## C12H26S2 (space group P-1, No. 2)
r2SCAN+rVV10 results
calculated derivative of the smallest direct gap with respect to ln V: 1.67 eV
bulk modulus under hydrostatic loading: 11.2 GPa

## La2AlCrO6 (space group C2/m)
r2SCAN+U results
calculated derivative of the smallest direct gap with respect to ln V: -2.84 eV
d ln M/d ln V: 0.17
bulk modulus under hydrostatic loading: 196 GPa

## YAgW2O8 (space group C2/m, No. 12)
DFT-r2SCAN results
calculated derivative of the smallest direct gap with respect to ln V: -0.12 eV
bulk modulus under hydrostatic loading: 114 GPa

## NaNdSe2 (space group R-3m, No. 166)
r2SCAN+rVV10 results
remark: 4f levels left out
calculated derivative of the smallest direct gap with respect to ln V: 2.06 eV
bulk modulus under hydrostatic loading: 39.8 GPa